DFT results

1. Mn6Ge2N (P-4m2): r²SCAN DOS(E_F) 0.52 per eV per atom
2. tetragonal MgCoRuP2 (I-4m2): r²SCAN DOS(E_F) 0.30 per eV per atom
3. trigonal Fe7Al2 (P-3m1): r²SCAN DOS(E_F) 0.54 per eV per atom
4. Fe2ZrAl (Fm-3m): r²SCAN DOS(E_F) 0.98 per eV per atom